Computed values

UPtSn (P-62m) by LDA (VWN) (remark: other calculations of this phase find no net moment) => net moment per formula unit 2.57 μB
Co5Au2Al6 (R-3m, #166) by r2SCAN meta-GGA => net moment per formula unit 0.00 μB
Lu2Ni17 (R-3m) by r2SCAN meta-GGA => net moment per formula unit 8.88 μB
Ni2TaSn (Fm-3m, #225) by r2SCAN meta-GGA => net moment per formula unit 0.00 μB
cubic perovskite SrCoO3 by DFT (PBE) => net moment per formula unit 2.53 μB
Bi3Sb5Te3Se9 (P21/m, #11) by r2SCAN+rVV10 => net moment per formula unit 0.00 μB
LuCrPoO6 (P-31c, #163) by r2SCAN meta-GGA => net moment per formula unit 0.00 μB
CdNiO2 (R-3m, #166) by DFT (PBE) (remark: other calculations of this phase find no net moment) => net moment per formula unit 2.00 μB